At the PET-OMAD-S+D3(BJ) (machine-learned potential) level, ordered Sc₀.₆Al₀.₄N (R-3m) shows a unit cell volume (hexagonal axes) of 293.2 Å³, a number of atoms in the cell of 30 and a volume per atom of 9.773 Å³.
According to PBE, ZrSi₂O₆ (C2) has a volume of the unit cell of 294.2 Å³, a number of formula units Z of 2 and a volume per atom of 16.34 Å³.
At the PBEsol level, MnIrTe (F-43m) shows a unit cell volume of 226.7 Å³, a number of atoms in the cell of 12 and a volume per atom of 18.89 Å³.
According to PBE+D3(BJ), SiC (P63/mmc) has a volume of the conventional unit cell (Z = 2) of 63.33 Å³.
According to EAM (force field), Ni₃Cu₅ (P2/m) has a cell volume V of 93.06 Å³, a number of formula units Z of 1 and a volume per atom of 11.63 Å³.
At the r2SCAN level, SnGeO₄ (I4₁md) shows a cell volume of 258.0 Å³ and a number of formula units Z of 4.
According to r2SCAN, Ba2HgO3 (Immm) has a unit cell volume (12 atoms) of 231.5 Å³ and a volume per atom of 19.29 Å³.
According to r2SCAN, Li₅USe₅ (C2/m) has a conventional cell volume (Z = 2) of 508.9 Å³.